Computed values

DFT (PBE) run on NdNi6Ge6 (Cmcm, orthorhombic) finished: unit cell volume (52 atoms) = 742.0 Å³
GFN1-xTB (tight binding) run on CSi2 (P-3m1, trigonal) finished: unit cell volume (Z = 2) = 87.37 Å³